DFT results

Within HSE06, SrMgPd2 (R-3m) is found to have a computed E_gap of 0.0 eV.

Within a dielectric-dependent hybrid+SOC, K0.5Na0.5TaO3/LaAl0.75Y0.25O3 (substrate: SrTiO3(001)) (remark: this method failed a lab check: barrier for electrons) is found to have a conduction band offset Ec(LaAl0.75Y0.25O3) − Ec(K0.5Na0.5TaO3) of 2.56 eV.